Q: What does PBEsol+DMFT give for NiAu2Sn4 [R-3m, #166] (same cell size and shape as PdAu2Sn4)?
A: The γ is 8.428 mJ/(mol K²).